Q: What does PBEsol+DMFT give for HfTi$_{4}$MoSi$_{4}$ (P4/m, no. 83)?
A: The largest lasting moment of a d shell in the paramagnet is 0.072 μB, the largest instantaneous moment of a d shell is 1.755 μB and the mass enhancement of the quasiparticles is 1.109.

Q: What does PBEsol+DMFT give for Ta$_{2}$VFe$_{3}$ (R-3m, no. 166) (+4.5% biaxial strain in the (0001) plane)?
A: The largest lasting moment of a d shell in the paramagnet is 0.372 μB, the largest instantaneous moment of a d shell is 1.819 μB and the mass enhancement of the quasiparticles is 1.338.

Task: estimate the PBEsol+DMFT result for CaCrBr$_{6}$ (R-3, no. 148).
Answer: largest lasting moment of a d shell in the paramagnet 2.949 μB and largest instantaneous moment of a d shell 3.236 μB

Q: What does PBEsol+DMFT give for L10 IrMn (P4/mmm, no. 123) (+0.75% uniaxial strain along [001])?
A: The largest lasting moment of a d shell in the paramagnet is 3.045 μB and the largest instantaneous moment of a d shell is 3.346 μB.

Q: What does PBEsol+DMFT give for Y$_{2}$Ru$_{2}$Ga (Immm, no. 71)?
A: The largest lasting moment of a d shell in the paramagnet is 0.153 μB, the largest instantaneous moment of a d shell is 1.497 μB and the mass enhancement of the quasiparticles is 1.153.

Q: What does PBEsol+DMFT give for ZrRhAs (F-43m, no. 216)?
A: The largest lasting moment of a d shell in the paramagnet is 0.000 μB and the largest instantaneous moment of a d shell is 1.192 μB.

Q: What does PBEsol+DMFT give for a Sn$_{\mathrm{Si}}$ center in CuSiO$_{3}$ (Pmma, no. 51) (12.5% Sn) (remark: not the ground state)?
A: The largest lasting moment of a d shell in the paramagnet is 0.863 μB and the largest instantaneous moment of a d shell is 0.940 μB.

Q: What does PBEsol+DMFT give for FeRh$_{2}$Al (P4/mmm, no. 123) (on the lattice of FeRh2In)?
A: The largest lasting moment of a d shell in the paramagnet is 3.079 μB and the largest instantaneous moment of a d shell is 3.188 μB.

Q: What does PBEsol+DMFT give for Na$_{2}$Rh (Fm-3m, no. 225) (at 1 GPa)?
A: The largest lasting moment of a d shell in the paramagnet is 0.846 μB and the largest instantaneous moment of a d shell is 1.029 μB.

Q: What does PBEsol+DMFT give for Ni$_{3}$Ge (Imma, no. 74) (on the lattice of Pt3Ge)?
A: The largest lasting moment of a d shell in the paramagnet is 0.260 μB, the largest instantaneous moment of a d shell is 1.036 μB and the mass enhancement of the quasiparticles is 2.133.

Q: What does PBEsol+DMFT give for V$_{3}$Cr$_{2}$C$_{2}$N$_{3}$ (R3m, no. 160)?
A: The largest lasting moment of a d shell in the paramagnet is 2.696 μB and the largest instantaneous moment of a d shell is 2.967 μB.

Task: estimate the PBEsol+DMFT result for PdRh$_{3}$Ni$_{4}$As$_{2}$P$_{2}$ (Amm2, no. 38).
Answer: largest lasting moment of a d shell in the paramagnet 0.045 μB, largest instantaneous moment of a d shell 1.208 μB and mass enhancement of the quasiparticles 1.166

Task: estimate the PBEsol+DMFT result for Mn$_{14}$CrCo (P4/mmm, no. 123).
Answer: largest lasting moment of a d shell in the paramagnet 0.578 μB, largest instantaneous moment of a d shell 2.105 μB and mass enhancement of the quasiparticles 1.685

Q: What does PBEsol+DMFT give for VFeSb (P6$_{3}$/mmc, no. 194)?
A: The largest lasting moment of a d shell in the paramagnet is 0.672 μB, the largest instantaneous moment of a d shell is 2.024 μB and the mass enhancement of the quasiparticles is 1.699.

Q: What does PBEsol+DMFT give for K$_{2}$Cu$_{3}$Ge$_{5}$O$_{14}$ (P-1, no. 2)?
A: The largest lasting moment of a d shell in the paramagnet is 0.868 μB and the largest instantaneous moment of a d shell is 0.942 μB.

Q: What does PBEsol+DMFT give for RuRh (Pmmn, no. 59)?
A: The largest lasting moment of a d shell in the paramagnet is 0.128 μB, the largest instantaneous moment of a d shell is 1.608 μB and the mass enhancement of the quasiparticles is 1.206.

Task: estimate the PBEsol+DMFT result for La$_{2}$CrCu$_{3}$P$_{4}$ (P-4m2, no. 115) (on the lattice of La2CrIr3P4).
Answer: largest lasting moment of a d shell in the paramagnet 3.995 μB and largest instantaneous moment of a d shell 4.130 μB

Task: estimate the PBEsol+DMFT result for a neutral V$_{\mathrm{O}}$ center (site 3 of 3) in Cr$_{2}$Si$_{2}$O$_{7}$ (C2/m, no. 12) (33-atom cell) (remark: not the ground state).
Answer: largest lasting moment of a d shell in the paramagnet 3.352 μB and largest instantaneous moment of a d shell 3.497 μB

Task: estimate the PBEsol+DMFT result for TaWTi3C5 (R3m) (on the lattice of ZrWTi3C5).
Answer: largest lasting moment of a d shell in the paramagnet 0.047 μB, largest instantaneous moment of a d shell 1.503 μB and mass enhancement of the quasiparticles 1.038

Task: estimate the PBEsol+DMFT result for MoPt$_{2}$Al$_{4}$ (R-3m, no. 166) (on the lattice of CrPt2Al4).
Answer: largest lasting moment of a d shell in the paramagnet 0.439 μB, largest instantaneous moment of a d shell 1.788 μB and mass enhancement of the quasiparticles 1.209

Task: estimate the PBEsol+DMFT result for Fe2Co (I4/mmm) (at 16 GPa).
Answer: largest lasting moment of a d shell in the paramagnet 1.867 μB and largest instantaneous moment of a d shell 2.382 μB

Task: estimate the PBEsol+DMFT result for Ni$_{3}$O$_{4}$ (Cmmm, no. 65) (+3% biaxial strain in the (001) plane).
Answer: largest lasting moment of a d shell in the paramagnet 1.850 μB and largest instantaneous moment of a d shell 1.894 μB

Task: estimate the PBEsol+DMFT result for Co3NiTe8 (R-3).
Answer: largest lasting moment of a d shell in the paramagnet 0.299 μB, largest instantaneous moment of a d shell 1.392 μB and mass enhancement of the quasiparticles 1.440

Task: estimate the PBEsol+DMFT result for TiCo$_{2}$Sn (P4/mmm, no. 123).
Answer: largest lasting moment of a d shell in the paramagnet 0.450 μB, largest instantaneous moment of a d shell 1.601 μB and mass enhancement of the quasiparticles 1.748